| formula | symmetry | functional | result |
|---|---|---|---|
| SnGe3Cl8 | P1 | r2SCAN+rVV10 | calculated smallest valence-to-conduction band separation at the same k-point 3.23 eV; calculated SOC-corrected band gap 3.16 eV |
| rhombohedral Ba₃Al₃As₅ | R3̄c | HSE06 | calculated smallest valence-to-conduction band separation at the same k-point 1.99 eV; calculated SOC-corrected band gap 1.94 eV |
| rhombohedral LiSr₃RuO₆ | R3̄c | HSE06 | calculated smallest valence-to-conduction band separation at the same k-point 2.93 eV |
| Rb3Bi3SnS8 | R-3m | HSE06 | calculated smallest valence-to-conduction band separation at the same k-point 2.47 eV; calculated SOC-corrected band gap 1.73 eV; calculated minimum direct band gap with spin-orbit coupling 2.25 eV |
| monoclinic CsMnTe₂ | C2/m | HSE06 | calculated smallest valence-to-conduction band separation at the same k-point 0.95 eV; calculated SOC-corrected band gap 0.25 eV |
| monoclinic SrMnGa₂O₆ | C2/c | r2SCAN+U | calculated smallest valence-to-conduction band separation at the same k-point 2.28 eV |
| triclinic Ba₄Y₃F₁₇ | P1 | HSE06 | calculated smallest valence-to-conduction band separation at the same k-point 8.97 eV; calculated SOC-corrected band gap 8.96 eV |
| tetragonal CdBe₄Te₅ | I4̄m2 | r2SCAN+rVV10 | calculated smallest valence-to-conduction band separation at the same k-point 2.10 eV; calculated SOC-corrected band gap 1.85 eV |
| MgNiCo3O8 | R3m | HSE06 | calculated smallest valence-to-conduction band separation at the same k-point 1.19 eV |
| orthorhombic KCeAuSe₃ | Cmcm | HSE06 | calculated smallest valence-to-conduction band separation at the same k-point 1.56 eV; calculated SOC-corrected band gap 1.23 eV; calculated minimum direct band gap with spin-orbit coupling 1.40 eV |
| Na2BeSnF6 | P1 | HSE06 | calculated smallest valence-to-conduction band separation at the same k-point 6.06 eV; calculated SOC-corrected band gap 5.60 eV; calculated minimum direct band gap with spin-orbit coupling 6.02 eV |
| trigonal Cs₃SrPb₂Cl₉ | P3̄m1 | r2SCAN+rVV10 | calculated smallest valence-to-conduction band separation at the same k-point 3.73 eV; calculated SOC-corrected band gap 2.74 eV |